DFT results

compound, space group, method, result
RbLi2RuCl8, P-1, r2SCAN+rVV10, volume of the conventional unit cell 305.5 Å³; number of atoms in the cell 12
molybdenum manganese carbide (MoMnC), P4/mmm, DFT (r2SCAN), volume of the conventional unit cell 36.15 Å³; number of formula units Z 1; volume per atom 12.05 Å³
sodium cadmium sulfide (Na8Cd3S7), Imm2, DFT (r2SCAN), volume of the conventional unit cell (Z = 2) 904.0 Å³
copper iridium telluride (CuIrTe3), R3m, DFT (PBE), "volume of the conventional unit cell (hexagonal axes, 15 atoms) 381.3 Å³; volume per atom 25.42 Å³"